2H-TaS<sub>2</sub> (P6<sub>3</sub>/mmc); MACE-MPA-0 (machine-learned potential) (remark: doubtful: it includes the strain energy of another functional's geometry); energy relative to the P42/mnm phase -170.8 meV atom⁻¹